First-principles data

HSE06 predicts that monoclinic Hf8Co4As3P in Cm (remark: doubtful: it includes the strain energy of another functional's geometry) has an energy of formation of -0.7 eV per atom. r2SCAN+rVV10 with HSE06 band edges predicts that a hexagonal BeO(10-10)/tetragonal Bi2O2Te(103) stack has a valence offset (film less substrate) of -3.29 eV and a conduction offset (film less substrate) of 6.10 eV. r2SCAN predicts that rhombohedral ZnAlN in R3m has a density of 4.67 g/cm³, an energy above competing phases of 158 meV/atom, a cohesive energy of 4.21 eV/atom and a states at Fermi level of 0.13 per eV per atom. r2SCAN+rVV10 predicts that the (010) surface of La3FeAu in C2/m (5.7 Å film) has a work function of 2.7 eV. HSE06+SOC gives electrons in the conduction band of tetragonal Mg2HgZnSe4 in I-42m a Seebeck coefficient at 900 K (doping 1e+18 per cm³) of -407 μV/K, a Seebeck coefficient at 900 K (doping 1e+19 per cm³) of -218 μV/K and a Seebeck coefficient at 900 K (doping 1e+20 per cm³) of -78 μV/K. r2SCAN gives cubic MnCoPtZn in F-43m a mean Bader basin volume (Mn) of 10.4 Å³, a mean Bader basin volume (Co) of 12.4 Å³, a mean Bader basin volume (Pt) of 20.3 Å³ and a mean Bader basin volume (Zn) of 11.1 Å³. r2SCAN predicts that rhombohedral MgZr3Rh4 in R-3m has a mean interband ε2 from 800 to 2500 nm of 23. r2SCAN+rVV10 gives P42/mnm TaO2(100) on P2/c InTaO4(010) (remark: this method failed a lab check: work of separation) a work of separation of 1.28 J/m². r2SCAN with HSE06 band edges predicts that antisite Mg on the La sublattice (Mg(La)) in orthorhombic LaMg2NbN4 in Pmn21 (remark: further charges may be stable) has a transition level above valence band (0/-1) of 0.35 eV and a transition level below conduction band (0/-1) of 3.15 eV. r2SCAN predicts that PdNiAu6 in I4/mmm has a density of states within about 0.2 eV of the Fermi level of 0.443 states/eV per atom. r2SCAN gives PbIr4S8 in C2 an energy above hull of 0.0 meV/atom, a cohesive energy of 4.79 eV/atom, a density of 8.67 g/cm³ and a formation energy with spin-orbit coupling of -0.548 eV/atom. r2SCAN gives cubic HfNi7 in Fm-3m a nearest neighbours (Hf–Ni) of 2.54 Å and a nearest neighbours (Ni–Ni) of 2.54 Å. r2SCAN+D3(BJ)-ATM gives trigonal GaAl2B5N8 in P3m1 an energy of formation of -0.4 eV per atom. Ziman's formula (on r2SCAN's electron-phonon coupling, with PBEsol's spin-orbit correction) gives A15 Nb3Sb a rise of the phonon-limited resistivity with temperature at 300 K in r2SCAN, with any correction for spin-orbit coupling of 0.371 % per K. SevenNet-0 (machine-learned potential) gives tetragonal LaLuCu2O2S2 in P4mm a lowest optical phonon at the zone centre (negative if imaginary) of 28.88 cm⁻¹. r2SCAN gives orthorhombic Sr6PdZn5 in Cmmm an interband ε2 (0.5 eV) of 57, an interband ε2 (0.75 eV) of 28, an interband ε2 (1 eV) of 19, an interband ε2 (1.25 eV) of 12, an interband ε2 (1.5 eV) of 7.4 and an interband ε2 (2 eV) of 7.5.